## Zn2TeSe (P-4m2), F on Te's site, in the growth that favours it most
r2SCAN+rVV10 with HSE06 band edges results
defect formation energy at the valence band maximum (q = +1): 0.25 eV
defect formation energy at the valence band maximum (q = 0): 1.87 eV
defect formation energy at the valence band maximum (q = -1): 2.68 eV

## SrCa₂InN (P4/mmm)
r2SCAN+rVV10 results
magnetic moment per atom: 0.00 μB per atom

## Ta₂CoIrSn₂ (Pm)
HSE06 results
calculated band gap: 1.45 eV

## TiGe₂F₈ (C2/m)
r2SCAN+U+rVV10 results
m* of holes at 29° from the normal to (001): 1.5 m_0
hole effective mass along b: 1.8 m_0
hole effective mass along a direction 4° from [101̄]: 5.0 m_0